Simulation summary

compound & space group & case & functional & surface ionization potential (IP) [eV] \\
\hline
SnGe₂₀Si₁₁ & I4̄2m & (001) face & r2SCAN & 4.95 \\
GaAl3O6 & P-1 & (001) surface, ending in Al2O4 over GaAl, from the bulk band edges & HSE06 & 7.81 \\
BaTeO3 & P21/m & (010) surface, ending in O over BaTeO, from the bulk band edges & r2SCAN & 6.01 \\
InAl₂NAs₂ & P3m1 & (112̄0) face, 5.8 Å film & r2SCAN & 5.34 \\
Ag₂CdZn₃Ga₂S₈ & P1 & (010) face, top layer CdZnS₂, then GaS, from the bulk band edges & r2SCAN & 6.20 \\
LiCNS & Pnma & (010) face, 3.6 Å film & r²SCAN+D3(BJ)-ATM & 6.80 \\
CsVO2(SeO3) & P21 & (100) surface, ending in Cs over O, O, half a plane of O, V and Se, from the bulk band edges & r2SCAN & 6.86 \\
Y₃VO₅(OH)₃ & P2₁/m & (101̄) face, top layer Y, then O₃H₂, from the bulk band edges & HSE06 & 4.73 \\
Pb₅S₃SeTe & Imm2 & (100) face, 8.5 Å film & r2SCAN & 4.35 \\
wurtz-stannite Ag₂CdSiS₄ & - & (120) face, top layer Ag, then S, Cd (out of CdS), S (out of CdS) and S, from the bulk band edges & HSE06 & 6.02 \\
SrTeO₃ & P2₁/c & (101̄) face, top layer O, then O and O, from the bulk band edges & r2SCAN & 6.47 \\
SnGeTe₂ & Pnma & (001) face, top layer Ge, then Te, from the bulk band edges & r²SCAN+rVV10 & 4.61 \\
NbV₃O₁₀ & P4̄m2 & (102) face, top layer 2 O (out of VO₃), then V, O (out of VO), NbO (out of NbO₃) and 2 O, from the bulk band edges & r²SCAN+rVV10 & 7.30 \\
RuSeS & P2₁3 & (100) face & r2SCAN & 5.17 \\
C₁₄H₁₆Ag₂F₆N₆O₈S₂ & C2/m & (001) face, top layer O, then 2 H, from the bulk band edges & HSE06 & 6.58 \\
MgAlO(PO₄) & P2₁/c & (110) face, top layer O, then O, O and P, from the bulk band edges & r2SCAN & 10.21 \\